- NiAs-type ZrTe [P63/mmc]: r²SCAN average QTAIM atomic volume of Zr 16.9 Å³, average QTAIM atomic volume of Te 31.4 Å³
- tetragonal Rb2N3I [No. 127]: optB88-vdW formation energy per atom -0.80 eV/atom
- trigonal Sc2C (01-11)/tetragonal Ag2ZnSnS4 (103): r²SCAN+rVV10 (remark: this method failed a lab check: work of separation) work of separation 2.48 J/m²
- orthorhombic MgRhIr2 [No. 44]: PBEsol + spin-orbit coupling Drude plasma frequency 5.1 eV, vF,rms 0.53 ×10⁶ m/s, density of states at the Fermi level for both spins 0.52 per eV per atom, Eliashberg coupling constant λ 0.26, electron–phonon transport coupling constant λtr 0.31, median phonon energy weighted by α_tr²F(ω)/ω 18 meV
- rhombohedral NiCl2 (0001)/trigonal Pd3P2S8 (0001): r²SCAN+rVV10 work of separation 0.0932 J/m², d_min (film–substrate) 3.54 Å, potential step due to the interface dipole 0.0159 eV
- CuBS2 [I-42d], Pb substituting for Cu, 10% Pb: MGGAC (remark: doubtful) total magnetization of the cell 0.256 Bohr magnetons, largest local magnetic moment (spin contribution) 0.043 Bohr magnetons
- tetragonal Nb4N3, at T = 300 K: r²SCAN frequency at 50% cumulative lattice thermal conductivity 152 cm^-1, frequency at 90% cumulative lattice thermal conductivity 520 cm^-1
- 2H-AlN, germanium-on-aluminum substitution next to a nitrogen self-interstitial (Ge_Al–N_i): HSE06 ε(+2/+1) − Ev 1.35 eV, Ec − ε(+2/+1) 4.25 eV, ε(+1/0) − Ev 1.91 eV, Ec − ε(+1/0) 3.68 eV, ε(0/−2) − Ev 4.53 eV, Ec − ε(0/−2) 1.07 eV
- hexagonal K5AuAs2 [No. 194]: r²SCAN+rVV10 in-plane (ab) hole effective mass 2.5 m_0, c-axis hole effective mass 11 m_0
- Cd3S2Se [Cmc21]: r²SCAN formation energy per atom -0.80 eV/atom
- rhombohedral GeSb2Te4 (0001)/rhombohedral Al4C3 (0001): r²SCAN+rVV10 work of separation 0.372 J/m², d_min (film–substrate) 3.14 Å, potential step due to the interface dipole 0.575 eV
- orthorhombic La2Pt4Al5 [No. 69]: r²SCAN stiffness coefficient c44 62.6 GPa, stiffness coefficient c55 59.1 GPa, stiffness coefficient c66 51.5 GPa